Calculated properties

BaIr2BAs (I4mm)
functional: DFT (LDA)
N(E) within ~0.2 eV of E_F: 0.278 states/eV per atom

Mo2CoB2 (Immm)
functional: DFT-PBEsol
N(E) within ~0.2 eV of E_F: 0.527 states/eV per atom
direction-averaged Drude plasma frequency: 4.101 eV
ρ × λ (directional average): 10.89 10⁻¹⁶ Ω m²

V6GeSi (Pm-3)
functional: HSE12s
N(E) within ~0.2 eV of E_F: 1.153 states/eV per atom

Al8Mo (I4/mmm)
functional: MS0
N(E) within ~0.2 eV of E_F: 0.492 states/eV per atom

AlGaRh2Hf2 (P-6m2)
functional: DFT-PBEsol
N(E) within ~0.2 eV of E_F: 0.646 states/eV per atom
Hill shear modulus: 49.59 GPa
VRH Young's modulus: 134.8 GPa
stiffness matrix element C11: 294.1 GPa
stiffness matrix element C12: 147.6 GPa
stiffness matrix element C13: 119.6 GPa

V2RhNi (P4/mmm)
functional: DFT (LDA)
N(E) within ~0.2 eV of E_F: 1.166 states/eV per atom
mean Fermi velocity ⟨v_F⟩: 3.194 10⁵ m/s

LiAu2Sb (P4/mmm)
functional: DFT-r2SCAN
N(E) within ~0.2 eV of E_F: 0.364 states/eV per atom
mean Fermi velocity ⟨v_F⟩: 7.449 10⁵ m/s

YZnGa3, (100) film, about 8 Å thick
functional: DFT-r2SCAN
remark: doubtful
N(E) within ~0.2 eV of E_F: 0.275 states/eV per atom

AlBSb2 (R3m), under biaxial strain of +2.25% in the (10-10) plane, other dimensions fixed
functional: BLYP
N(E) within ~0.2 eV of E_F: 0.027 states/eV per atom

Al2Co2Ti (I4/mmm)
functional: DFT-HSE06
remark: doubtful: it relaxed to a cell whose proportions differ from the given one's by over 8%
N(E) within ~0.2 eV of E_F: 0.434 states/eV per atom
spin polarisation of the electronic states near the Fermi level: -15.97 %
largest local spin magnetic moment μ_spin: 1.855 μB

InCuGe2O6 (R3)
functional: DFT (LDA)
N(E) within ~0.2 eV of E_F: 0.666 states/eV per atom

VB (Pnma)
functional: DFT-PBEsol
N(E) within ~0.2 eV of E_F: 0.265 states/eV per atom